Calculated properties

YWN3 (C2/c, No. 15) was studied in r²SCAN, where its r.m.s. amplitude of vibration of nitrogen parallel to the a axis at 298 K equals 0.088 Å, its √⟨u_b²⟩ of N at 298 K equals 0.094 Å and its u_rms,∥c(N, 298 K) equals 0.087 Å.